DFT results

Formula  Space group  Theory  Remark  Enthalpy of formation [eV per atom]
Pd₆Mn₃Mg  P1̄  r2SCAN  -  -0.5
Mo₂Si₂O₇  P3̄1m  r2SCAN+U  -  -2.6
ZnBaAsF  P4/nmm  r2SCAN  -  -2.1
SbAs (antimony arsenide)  Pnma  r2SCAN+rVV10  -  0.0
Ir₃Mg₂Si  R3̄m  r2SCAN  -  -0.5
cubic Laves phase Ni₂Np  -  rVV10  -  -0.3
RaTe2  C2/c  LAK  doubtful: it includes the strain energy of another functional's geometry  -1.3
AlYBaO₄  I4mm  HSE06  -  -3.2
B2PSb  Pmc21  LDA  doubtful: it includes the strain energy of another functional's geometry  0.0
TiHfN₂  I4₁/amd  r2SCAN  -  -1.9
Cd₃Hg₃SSe₅  P3m1  r2SCAN  -  -0.5
Prussian blue analogue CdPdC₆N₆  -  r2SCAN  -  0.5